Calculated properties

According to r²SCAN+rVV10, the triclinic HfZrO₄ (110)/Ti (101̄0) interface, which rearranged (remark: an idealized interface; this method failed its lab check) has an inverse interface capacitance with relaxed ions of -0.6 m²/F and an added equivalent oxide thickness with relaxed ions of -0.2 Å.

At the RPBE level, Ca₅Ga₂As₆(101) [No. 55] (remark: on (101), next to Ca) shows a barrier to splitting adsorbed CO2 in RPBE of 1.55 eV, a transition-state energy for splitting CO2 in RPBE of 0.17 eV and an energy of CO2's fragments side by side in RPBE of -0.15 eV.

According to r2SCAN, Sr on Hf's site next to Sr on Hf's site in monoclinic HfO2 [P21/c] has a binding energy (positive if they attract) (Sr_Hf(-2) + Sr_Hf(-2) → Sr_Hf–Sr_Hf(-4)) of -0.67 eV.

According to r²SCAN+rVV10 with HSE06 band edges, P-4m2 AlInP2(100) [zincblende (110)] on P-4m2 InGaAs2(100) [zincblende (110)], fit 2 (remark: not checked against measurements) has a valence offset (film less substrate) of -0.89 eV and a conduction offset (film less substrate) of 0.73 eV.